{"compound": "Al1 Cu1 Ir1 Mg3 Y3", "space_group": "P6̄, No. 174", "method": "PBEsol+SOC", "r.m.s. band velocity at the Fermi level [×10⁶ m/s]": 0.30, "ħω_ln [meV]": 12, "ħω̄_2 [meV]": 17, "λ⟨ω²⟩ [meV²]": 120, "phonon energy at which the cumulative electron-phonon coupling λ(ω) reaches half its total [meV]": 13, "phonon cutoff energy [meV]": 35}
{"compound": "Heusler YAg₂In", "method": "r²SCAN", "r.m.s. band velocity at the Fermi level [×10⁶ m/s]": 0.74, "ħω_ln [meV]": 7.8, "ħω̄_2 [meV]": 11, "λ⟨ω²⟩ [meV²]": 46, "phonon energy at which the cumulative electron-phonon coupling λ(ω) reaches half its total [meV]": 7.3, "phonon cutoff energy [meV]": 21}
{"compound": "Ag2 Ge2 La1 Sr1", "space_group": "P3̄m1, No. 164", "method": "r²SCAN", "r.m.s. band velocity at the Fermi level [×10⁶ m/s]": 0.42, "ħω_ln [meV]": 10, "ħω̄_2 [meV]": 13, "λ⟨ω²⟩ [meV²]": 63, "phonon energy at which the cumulative electron-phonon coupling λ(ω) reaches half its total [meV]": 10, "phonon cutoff energy [meV]": 26}
{"compound": "Dy1 Zn2", "space_group": "Imma, No. 74", "method": "r²SCAN", "r.m.s. band velocity at the Fermi level [×10⁶ m/s]": 0.50, "ħω_ln [meV]": 11, "ħω̄_2 [meV]": 13, "λ⟨ω²⟩ [meV²]": 83, "phonon energy at which the cumulative electron-phonon coupling λ(ω) reaches half its total [meV]": 11, "phonon cutoff energy [meV]": 26}
{"compound": "Al1 C2 Nb3", "space_group": "P6₃/mmc, No. 194", "method": "r²SCAN", "r.m.s. band velocity at the Fermi level [×10⁶ m/s]": 0.33, "ħω_ln [meV]": 33, "ħω̄_2 [meV]": 48, "λ⟨ω²⟩ [meV²]": 910, "phonon energy at which the cumulative electron-phonon coupling λ(ω) reaches half its total [meV]": 27, "phonon cutoff energy [meV]": 82}